{"formula": "cubic quicksilver", "sg": "Im3̄m", "xc": "PBE", "unit cell volume (2 atoms) [Å³]": 58.76, "volume per atom [Å³]": 29.38}
{"formula": "EuGe2", "sg": "P6/mmm", "xc": "MACE-MPA-0 (machine-learned potential)", "unit cell volume [Å³]": 72.75, "number of formula units Z": 1}
{"formula": "tetragonal Ti₄AuIn₃ intermetallic", "sg": "P4/mmm", "xc": "SevenNet-l3i5 (machine-learned potential)", "unit cell volume (Z = 1) [Å³]": 150.7, "volume per atom [Å³]": 18.83}
{"formula": "orthorhombic perovskite strontium zirconium oxide", "sg": "Pnma", "xc": "r2SCAN", "volume of the conventional unit cell (Z = 4) [Å³]": 277.8}
{"formula": "tetragonal LiCd₂InSe₄ (lithium cadmium indium selenide)", "sg": "I4̄2m", "xc": "r2SCAN+rVV10", "unit-cell volume (Z = 2) [Å³]": 433.6}
{"formula": "hexagonal Ce₂Co₇B₃ (cerium cobalt boride)", "sg": "P6/mmm", "xc": "r2SCAN", "cell volume V [Å³]": 279.8, "number of atoms in the cell": 24}
{"formula": "tetragonal ordered Hg₀.₅Cd₀.₅Te", "sg": "P4̄m2", "xc": "PET-OMAD-S (machine-learned potential)", "unit cell volume (4 atoms) [Å³]": 137.8, "volume per atom [Å³]": 34.44}
{"formula": "orthorhombic ordered Cs₀.₂Li₀.₈Br₀.₂Cl₀.₈", "sg": "Amm2", "xc": "r2SCAN", "unit cell volume (20 atoms) [Å³]": 485.6}
{"formula": "orthorhombic La₃Rh₂Au₂Ge₄ (lanthanum rhodium gold germanide)", "sg": "Immm", "xc": "r2SCAN", "conventional cell volume (Z = 2) [Å³]": 471.5}
{"formula": "tetragonal ordered InP₀.₈As₀.₂", "sg": "I4̄", "xc": "GFN1-xTB (tight binding)", "volume of the unit cell (20 atoms) [Å³]": 537.1, "volume per atom [Å³]": 26.86}
{"formula": "trigonal CdMgSTe", "sg": "P3m1", "xc": "HSEsol", "cell volume V [Å³]": 113.2, "number of formula units Z": 1}
{"formula": "monoclinic caesium tetrachlorogallate", "sg": "Cc", "xc": "optB86b-vdW", "conventional cell volume [Å³]": 743.0, "number of formula units Z": 4}
{"formula": "tetragonal YRh₂GaSn intermetallic", "sg": "P4/nmm", "xc": "MACE-MPA-0 (machine-learned potential)", "cell volume [Å³]": 199.0, "number of formula units Z": 2}
{"formula": "zinc blende manganese monosulfide", "xc": "LDA", "volume of the conventional unit cell (8 atoms) [Å³]": 115.4}
{"formula": "cubic Ir₂MnSn intermetallic", "sg": "Fm3̄m", "xc": "r2SCAN", "unit cell volume [Å³]": 248.3, "number of atoms in the cell": 16}
{"formula": "cubic AuSnBi intermetallic", "sg": "P4̄3m", "xc": "PBEsol", "cell volume [Å³]": 317.5, "number of formula units Z": 4}
{"formula": "YAuO2", "sg": "R-3m", "xc": "PBEsol", "unit cell volume (hexagonal axes, Z = 3) [Å³]": 194.0, "volume per atom [Å³]": 16.17}
{"formula": "trigonal BaAg₂O₂ (barium silver oxide)", "sg": "P3̄m1", "xc": "r2SCAN", "cell volume (Z = 1) [Å³]": 87.55}
{"formula": "tetragonal SiS2", "sg": "I-42d", "xc": "HSE06", "unit cell volume [Å³]": 271.2, "number of atoms in the cell": 12}
{"formula": "monoclinic ordered AlAs₀.₇₅Sb₀.₂₅", "sg": "Cm", "xc": "SevenNet-0+D3(BJ) (machine-learned potential)", "unit cell volume (16 atoms) [Å³]": 385.5}
{"formula": "YPtBi", "sg": "F-43m", "xc": "r2SCAN", "cell volume V [Å³]": 301.3, "number of formula units Z": 4}
{"formula": "tetragonal ordered ScRu₂Ga₀.₅Al₀.₂₅In₀.₂₅", "sg": "I4/mmm", "xc": "PET-MAD-S 1.6 (machine-learned potential)", "volume of the conventional unit cell (32 atoms) [Å³]": 486.0}
{"formula": "SrFe3NiP12", "sg": "R-3", "xc": "r2SCAN", "volume of the conventional unit cell (hexagonal axes, 51 atoms) [Å³]": 716.6}
{"formula": "MgCu2-type Zn₂Zr", "xc": "MACE-MPA-0 (machine-learned potential)", "unit cell volume [Å³]": 400.7, "number of formula units Z": 8}